Calculated properties

Compound & Space group & Method & Compound formation energy from RPA total energies [eV per atom] & RPA cohesive energy [eV per atom] \\
\hline
HfCr2 & Fd-3m & the RPA on formation and cohesion (on r2SCAN's orbitals) & 0.01 & 4.52 \\